trigonal HfZrGeO6 in P3m1, No. 156; MACE-MPA-0 (machine-learned potential); unit cell volume: 94.94 Å³; number of atoms in the cell: 9
Ca3HgO in Pm-3m; PET-OMat-S (machine-learned potential); unit cell volume: 115.0 Å³; number of formula units Z: 1
orthorhombic Nb5Cr in Cmmm, No. 65; r2SCAN; unit cell volume: 206.9 Å³; number of atoms in the cell: 12; volume per atom: 17.24 Å³
cubic MoC (molybdenum monocarbide) in F-43m, No. 216; OFR2; unit cell volume: 101.7 Å³; number of formula units Z: 4
tetragonal LaCuOSe (lanthanum copper oxyselenide) in P4/nmm, No. 129; HSEsol; unit cell volume: 140.8 Å³; number of atoms in the cell: 8
Heusler Mn2VGa; HSEsol; unit cell volume (Z = 4): 230.7 Å³
rhombohedral SiC3 in R3m, No. 160; PBEsol; unit cell volume (hexagonal axes, 12 atoms): 96.44 Å³
monoclinic Hg3Zn7Cl20 in C2, No. 5; r2SCAN+rVV10; unit cell volume: 1519 Å³; number of formula units Z: 2
monoclinic HgZn2S3 in P21, No. 4; r2SCAN+D3(BJ); unit cell volume: 254.0 Å³; number of formula units Z: 2
rhombohedral ScBi2SbSe6 in R3m, No. 160; PET-OMAD-S+D3(BJ) (machine-learned potential); unit cell volume (hexagonal axes): 750.3 Å³; number of atoms in the cell: 30; volume per atom: 25.01 Å³
VWIr6 in P4/mmm; r2SCAN; unit cell volume: 113.3 Å³; number of atoms in the cell: 8
Sn2Si in C2/m; HSE06; unit cell volume (Z = 4): 352.0 Å³; volume per atom: 29.33 Å³
tetragonal Na2BaP2 in I4/mmm, No. 139; r2SCAN; unit cell volume (10 atoms): 247.5 Å³
hexagonal SrCuN in P63/mmc, No. 194; PBE; unit cell volume (6 atoms): 93.92 Å³; volume per atom: 15.65 Å³
hexagonal NaLaPd10 in P6/mmm, No. 191; PBEsol; unit cell volume (12 atoms): 211.0 Å³
tetragonal K2O (dipotassium monoxide) in P42/mnm, No. 136; r2SCAN; unit cell volume: 154.3 Å³; number of atoms in the cell: 6
CoAgSnGe2 in I4/mmm; r2SCAN; unit cell volume (Z = 4): 362.4 Å³
LuGa2Al2 in I4/mmm; PBEsol; unit cell volume: 181.9 Å³; number of atoms in the cell: 10
orthorhombic Mn5Pd3 in Cmmm, No. 65; r2SCAN; unit cell volume: 234.6 Å³; number of formula units Z: 2; volume per atom: 14.66 Å³
Rb2NaIrBr6 in P-3m1; HSE06; unit cell volume: 349.8 Å³; number of atoms in the cell: 10
monoclinic Cd2Ge2AsP3 in C2, No. 5; PET-OMat-S (machine-learned potential); unit cell volume: 382.1 Å³; number of formula units Z: 2
hexagonal TaSn in P63/mmc, No. 194; PET-OMAD-S (machine-learned potential); unit cell volume (Z = 2): 106.5 Å³
tetragonal Sc4SiTe4 in I4/m, No. 87; r2SCAN; unit cell volume: 464.9 Å³; number of atoms in the cell: 18
triclinic Ca2LaRuO6 in P-1, No. 2; r2SCAN; unit cell volume (20 atoms): 265.2 Å³
trigonal Co3V2Si4 in P-3m1, No. 164; MACE-MPA-0 (machine-learned potential); unit cell volume (9 atoms): 120.9 Å³
orthorhombic Ca2Al2O5 (C2A) in Ima2, No. 46; PBEsol; unit cell volume (36 atoms): 404.4 Å³
tetragonal CuAuGa2Se4 in I-4, No. 82; r2SCAN; unit cell volume (Z = 2): 370.2 Å³
trigonal Mg3ZnS4 in P3m1, No. 156; HSE06; unit cell volume: 176.1 Å³; number of formula units Z: 1
cubic LaCrF6 in Fm-3m, No. 225; r2SCAN+rVV10; unit cell volume: 603.7 Å³; number of atoms in the cell: 32
tetragonal Hf4Ru12C3 in P4/mmm, No. 123; r2SCAN; unit cell volume: 261.2 Å³; number of atoms in the cell: 19; volume per atom: 13.75 Å³
hexagonal YAl2 (yttrium dialuminide) in P63/mmc, No. 194; PBEsol; unit cell volume (12 atoms): 238.3 Å³
trigonal TiCoNiSi6 in P3m1, No. 156; PET-MAD-S 1.6 (machine-learned potential); unit cell volume (9 atoms): 125.3 Å³